Simulation summary

Crystal	Space group	Theory	Remark	Result
AuCa2Pt	Amm2	r2SCAN	-	unit cell volume (Z = 2) 191.2 Å³
GaLu3Mg2O12Ti2	I41/acd	r2SCAN	-	unit-cell volume 1858 Å³; number of formula units Z 8
silane	I-43m	rVV10	doubtful: two programs disagree under rVV10	cell volume V 123.3 Å³; number of atoms in the cell 10
AlAuCuZr	P63mc	r2SCAN	-	cell volume (Z = 2) 135.3 Å³; volume per atom 16.91 Å³
ordered ZrNiCuGa0.5Al0.5	P-4m2	r2SCAN	-	volume of the conventional unit cell 115.0 Å³; number of atoms in the cell 8
simple cubic silicon	-	PBE	-	conventional cell volume (1 atom) 16.31 Å³
CCa2SbSc	P4/mmm	r2SCAN+rVV10	-	unit cell volume 110.6 Å³; number of atoms in the cell 5; volume per atom 22.12 Å³
Al8Fe9Gd2	R-3m	r2SCAN	-	unit cell volume (hexagonal axes, Z = 3) 837.9 Å³
CuSn2Sr	Cmcm	PBEsol	-	unit cell volume 395.1 Å³; number of atoms in the cell 16; volume per atom 24.70 Å³
AlBNSb	Pmc21	PBE	-	conventional cell volume 147.9 Å³; number of atoms in the cell 8
Pb2MgI6	P-31m	HSE06+D3	-	volume of the unit cell 375.2 Å³; number of atoms in the cell 9; volume per atom 41.69 Å³
CsPbGeO3F	P-6m2	SevenNet-0+D3(BJ) (machine-learned potential)	-	unit cell volume (Z = 1) 150.0 Å³
Ir4OS7	P2/m	r2SCAN+rVV10	-	unit-cell volume 381.6 Å³; number of formula units Z 2
BiDyRb2Se4	P2/m	r2SCAN+rVV10	-	unit cell volume 246.6 Å³; number of formula units Z 1
Ta3Mo2Rh	P4/mmm	HSE06	-	volume of the unit cell 98.03 Å³; number of atoms in the cell 6; volume per atom 16.34 Å³
hafnium germanate	F-43m	PBE	doubtful	conventional cell volume (Z = 4) 616.3 Å³
BiTa2V	P21/m	r2SCAN+rVV10	-	unit cell volume 1706 Å³; number of atoms in the cell 80
NaPrW2O8	C2/m	r2SCAN	-	unit cell volume (Z = 4) 654.2 Å³
Mo2Si3	I4/mmm	r2SCAN+rVV10	-	unit cell volume 135.4 Å³; number of formula units Z 2
LuBiO2	R-3m	r2SCAN	-	conventional cell volume (hexagonal axes) 211.6 Å³; number of formula units Z 3
MgSe2Zn	P-4m2	PET-OMAD-S (machine-learned potential)	-	cell volume V 96.90 Å³; number of formula units Z 1
C2HfZr2	C2/m	r2SCAN	-	unit cell volume (Z = 4) 309.2 Å³
Ca4Al6WO16	I-43m	vdW-DF-cx	-	volume of the conventional unit cell 826.2 Å³; number of formula units Z 2; volume per atom 15.30 Å³
Cr2N	P-31m	r2SCAN	-	volume of the unit cell 92.43 Å³; number of atoms in the cell 9
S8Ti7Zr	P-6m2	PBEsol	-	conventional cell volume 235.8 Å³; number of formula units Z 1
rock-salt TiC	Fm-3m	r2SCAN	-	unit cell volume 81.05 Å³; number of formula units Z 4
silver phosphate	Pmn21	r2SCAN	-	conventional cell volume 225.1 Å³; number of formula units Z 2
La6Sc4Ga3Al2BO24	I-42d	HSE06	-	volume of the unit cell 2043 Å³; number of atoms in the cell 160
LiBa4Bi3O12	Im-3m	HSE06	-	unit-cell volume (Z = 2) 610.2 Å³; volume per atom 15.25 Å³
Hf2Ta2C2AsP	P63mc	r2SCAN	-	unit cell volume 232.2 Å³; number of formula units Z 2
BaPdZn2	R-3m	LDA	-	unit-cell volume (hexagonal axes) 269.0 Å³; number of formula units Z 3
AlB5N6	P3m1	TPSS	-	cell volume V 80.43 Å³; number of formula units Z 1; volume per atom 6.702 Å³